Simulation summary

## HfSnO4 in Cmmm
SevenNet-0 (machine-learned potential) results
conventional cell volume: 151.8 Å³
number of atoms in the cell: 12

## ErHBr2 in P63/mmc
HSE06+D3(BJ) results
cell volume: 165.5 Å³
number of formula units Z: 2

## CuZnPdO4 in Imma
r2SCAN+U results
unit cell volume (28 atoms): 304.9 Å³

## WMo3Te8 in Imm2
rev-vdW-DF2 results
cell volume: 609.0 Å³
number of atoms in the cell: 24

## Fe2Rh3B2C2 in P63/mmc
PBE results
conventional cell volume: 178.7 Å³
number of atoms in the cell: 18

## Sr3S2Se in P-3m1
PET-OMAD-S (machine-learned potential) results
cell volume (6 atoms): 165.8 Å³
volume per atom: 27.63 Å³

## rhombohedral CaC6
r2SCAN+rVV10 results
cell volume (hexagonal axes, Z = 3): 215.9 Å³
volume per atom: 10.28 Å³

## SnGe2Te6 in C2/c
PBEsol results
unit-cell volume (36 atoms): 1209 Å³

## YPt2Si2 in P4/nmm
WC results
cell volume: 171.2 Å³
number of atoms in the cell: 10

## FePI in Pmn21
r2SCAN results
unit cell volume: 109.4 Å³
number of formula units Z: 2

## MoTe in C2/m
r2SCAN+rVV10 results
volume of the conventional unit cell: 631.4 Å³
number of formula units Z: 12
volume per atom: 26.31 Å³

## YAuSi in P63/mmc
PBE results
unit cell volume: 125.1 Å³
number of atoms in the cell: 6